PET-MAD-S 1.6 (machine-learned potential) gives Y5RuAl4 (P4/mmm) a conventional cell volume of 226.7 Å³ and a number of atoms in the cell of 10.
r2SCAN+rVV10 gives trigonal Ge$_2$SnTe$_3$ (P3m1) a unit cell volume (6 atoms) of 172.3 Å³.
SOGGA predicts that monoclinic Pb$_4$S$_2$Se$_3$Sn (Cm) has a unit cell volume (Z = 2) of 529.7 Å³ and a volume per atom of 26.49 Å³.
PBEsol gives tetragonal IrNb$_7$ (I4/mmm) a cell volume V (Z = 2) of 270.9 Å³.
PBE gives GaScN2 (C2/m) a conventional cell volume (16 atoms) of 173.0 Å³ and a volume per atom of 10.81 Å³.
Stillinger-Weber (force field) gives rhombohedral Cd$_3$S$_2$Se (R3m) a volume of the conventional unit cell (hexagonal axes, 18 atoms) of 463.7 Å³.
PBE+D3(BJ) predicts that GaBP2 (R3m) has a cell volume V (hexagonal axes, 12 atoms) of 187.5 Å³ and a volume per atom of 15.62 Å³.
PET-OMat-S (machine-learned potential) gives tetragonal CoCu$_3$ (P4/mmm) a unit cell volume of 46.53 Å³ and a number of atoms in the cell of 4.
r2SCAN predicts that LiTeF5 (I4) has a conventional cell volume of 219.2 Å³ and a number of formula units Z of 2.
PBEsol+D3 gives cubic trilithium antimonide (Fm$\bar{3}$m) a unit cell volume of 264.3 Å³ and a number of formula units Z of 4.
HSE06 predicts that tetragonal ordered Zr$_{0.5}$Ti$_{0.5}$PdCuIn (P$\bar{4}$m2) has a unit cell volume of 131.8 Å³, a number of atoms in the cell of 8 and a volume per atom of 16.47 Å³.
PBE+D3(BJ) predicts that tetragonal ordered InP$_{0.25}$As$_{0.25}$Sb$_{0.5}$ (I$\bar{4}$) has a conventional cell volume of 500.4 Å³, a number of atoms in the cell of 16 and a volume per atom of 31.27 Å³.